Calculated properties

Compound & Space group & System & Method & Result \\
\hline
CoAgAu5 & R3m & spins alternating (11-20) planes & DFT-PBEsol & average DOS within approximately ±0.4 eV of the Fermi level 0.696 states/eV per atom; largest local spin magnetic moment μ$_{spin}$ 1.690 μB; energy relative to the ferromagnetically initialized state 166.5 meV per Co atom \\
Al$_9$Ag$_2$Cu$_4$ & No. 12 & ε = +1.5% along [010], all other strain components zero & AM05 & average DOS within approximately ±0.4 eV of the Fermi level 0.320 states/eV per atom \\